Calculated properties

Compound; Symmetry; Method; Remark; Pugh's ductility index (B/G); Longitudinal sound velocity [km/s]; Sound velocity v_T (shear mode) [km/s]; Average sound velocity [km/s]; Debye temperature (Θ_D) [K]; κ_ph,min [W/m·K]
La1 P1 Rh3; I4mm, no. 107; DFT-r2SCAN; metallic, and in good metals electrons carry most of the heat; 3.38; 4.99; 2.30; 2.59; 298; 0.80
B1 Cs1 Li2 S3; Pnma, no. 62; DFT-r2SCAN; -; 1.94; 3.94; 2.17; 2.42; 253; 0.57
Bi2 Hg1; C2/c, no. 15; r2SCAN+rVV10; metallic, and in good metals electrons carry most of the heat; 4.44; 2.16; 0.90; 1.01; 96; 0.22
Ga2 La2 Ni1; C2/m, no. 12; DFT-r2SCAN; metallic, and in good metals electrons carry most of the heat; 4.15; 3.45; 1.48; 1.67; 172; 0.43
Ca3 Mg7 Pt4; C2/m, no. 12; DFT-r2SCAN; metallic, and in good metals electrons carry most of the heat; 2.39; 4.08; 2.12; 2.37; 254; 0.60
Cu1 Ho1 Pb1; P6_3/mmc, no. 194; DFT-r2SCAN; metallic, and in good metals electrons carry most of the heat; 1.86; 3.50; 1.96; 2.18; 231; 0.52
La1 Pt4 Zn1; Cmmm, no. 65; DFT-r2SCAN; metallic, and in good metals electrons carry most of the heat; 2.98; 4.05; 1.95; 2.19; 248; 0.64
La3 N6 Pa1 Sr2; C2/m, no. 12; DFT-r2SCAN; -; 1.90; 5.23; 2.91; 3.24; 367; 0.89